DFT results

| Crystal | Symmetry | System | Method | Remark | Result | observed |
|---|---|---|---|---|---|---|
| Cd2STe | P-4m2 | - | PBEsol on HSE06 bands+SOC | - | 300 K electron mobility averaged over x, y and z 676.9 cm²/Vs; μe,ab (300 K) 676.3 cm²/Vs; μe,∥c (300 K) 678.3 cm²/Vs; mean electron mobility in the plane of strain at room temperature 676.3 cm²/Vs; mobility of electrons along the normal to the strained plane at room temperature 678.3 cm²/Vs; direction-averaged hole drift mobility at room temperature 114.0 cm²/Vs | - |
| Al2InP2N | I-4m2 | - | DFT (PBEsol) | - | effective mass of electrons 0.08 m₀ | - |
| MoW2 | P-3m1 | - | DFT (PBEsol) | - | average DOS within approximately ±0.2 eV of the Fermi level 0.504 states/eV per atom; mean Fermi speed 7.801 10⁵ m/s; Drude plasma energy ħω_p averaged over directions 7.988 eV; ωp (basal plane) 7.928 eV; unscreened plasma frequency along c 8.108 eV; ⟨ρλ⟩ (orientational average) 7.273 10⁻¹⁶ Ω m² | - |
| L12 scandium trialuminide | Pm-3m | at a pressure of 15 GPa | DFT (PBE) | - | average DOS within approximately ±0.2 eV of the Fermi level 0.273 states/eV per atom; mean Fermi speed 8.382 10⁵ m/s | - |
| alpha-titanium | - | - | DFT (PBE) | - | lowest zone-center optical phonon frequency (negative if imaginary) 129.8 cm⁻¹ | - |
| Nb2BaKO6 | P4/mmm | - | DFT (PBE) | - | average volume per atom 14 A^3/atom | - |
| Au2RbBr6Cl | Cc | - | r2SCAN+rVV10 | - | mass per unit volume 5.36 g/cc; formation energy ΔEcp relative to the most competing phases 31 meV atom⁻¹; cohesive energy (E_coh) 2.47 eV per atom | - |
| NbHfC2 | I41/amd | using the HfZrC2 cell parameters | DFT (PBEsol) | - | average DOS within approximately ±0.2 eV of the Fermi level 0.293 states/eV per atom | - |
| B2 cesium chloride(110) surface | - | 5.8 Å thick layer | DFT-LDA | doubtful: it includes the strain energy of another functional's geometry | surface energy γ 0.3 J m-2 | - |
| ZrLi2P2 | P-3m1 | temperature: 600, doping: 21 | a constant relaxation time in r2SCAN with spin-orbit coupling | - | S (n-type, 10²¹ cm⁻³, 600 K, constant τ) -76 μV/K; CRTA Seebeck coefficient α at a p-type doping level of 10²¹ cm⁻³ and 600 K 57 μV/K | - |
| rhombohedral Sb | R-3m | +0.5% uniaxial strain along [1-100] | r2SCAN meta-GGA | - | Drude plasma energy ħω_p averaged over directions 2.268 eV; ⟨ρλ⟩ (orientational average) 88.05 10⁻¹⁶ Ω m² | - |
| VLiN2 | Fdd2 | - | r2SCAN+rVV10 | - | net magnetization 0.0 μB/atom | - |
| Pa2VO6 | C2/m | - | r2SCAN+rVV10 | - | enthalpy of formation -3.5 eV per atom | - |
| TaCCl4F4 | P1 | - | r2SCAN+rVV10 | - | mass per unit volume 3.29 g/cc; cohesive energy (E_coh) 4.44 eV per atom | - |
| potassium tetrabromoplatinate(II) | P4/mmm | biaxial ε∥ = -2%, (001) plane | DFT (PBEsol) | - | average volume per atom 32 A^3/atom | - |
| AlAg2 | Pnma | H interstitial defect (H_i) | r2SCAN meta-GGA | - | single-atom hydrogen binding energy in the host -0.84 eV; relaxation volume Ω_rel of an interstitial hydrogen atom 6.5 Å³; ΔM_tot of the cell on adding one H atom 0.00 μ_B | - |
| LiLu2CuSe4 | P21/m | - | r2SCAN+D4 | - | minimum energy spacing between the highest and second-highest valence bands near the band edge 0.04 eV; lowest hole effective mass in any crystal direction 0.42 m₀; highest hole effective mass in any crystal direction 5.35 m₀; splitting between the top two valence bands at the VBM 0.10 eV; limited DOS effective mass of electrons 1.27 m₀ | - |
| CoNiLi2O4 | P2/c | - | r2SCAN+U | - | computed E_gap 0.8 eV | - |
| epsilon-titanium hydride | I4/mmm | at a pressure of 3 GPa | DFT (PBEsol) | without LO-TO splitting | highest-frequency Γ mode without LO–TO splitting 1401 cm⁻¹ | - |
| B3 beryllium telluride | - | - | PBE0@PBE | - | computed E_gap 3.2 eV | band gap = 2.8 eV (zinc blende, 300 K, indirect, optical reflection) |
| PdSnF8 | Imm2 | - | r2SCAN meta-GGA | - | mass per unit volume 4.85 g/cc; formation energy ΔEcp relative to the most competing phases 36 meV atom⁻¹; cohesive energy (E_coh) 3.40 eV per atom | - |
| GaScN2 | P3m1 | using the ScInN2 cell parameters | DFT (PBEsol) | - | effective mass of electrons 0.16 m₀ | - |
| Ti3NbN4 | P4/mmm | - | DFT (PBE) | - | average DOS within approximately ±0.2 eV of the Fermi level 0.423 states/eV per atom | - |
| SnBa2CsS4Cl | P21/c | - | HSE06 hybrid DFT | - | computed minimum direct energy gap 3.77 eV | - |